Computed values

r2SCAN with HSE06 band edges gives WSi3 on amorphous HfO2 (remark: a learned potential made the glass; doubtful) a ΦBp of 3.983 eV.

r2SCAN with HSE06 band edges gives ZrO2 with a Pt3Ru metal gate (remark: a learned potential made the glass; doubtful) a ΦBp of 3.00 eV.

r2SCAN with HSE06 band edges gives HfO2 with a Zn3Hf metal gate (remark: a learned potential made the glass; doubtful) a ΦBp of 4.178 eV.

r2SCAN with HSE06 band edges gives crystalline OsW on amorphous Al2O3 with 7 O/nm² between them (remark: a learned potential made the glass; doubtful) a ΦBp of 3.147 eV.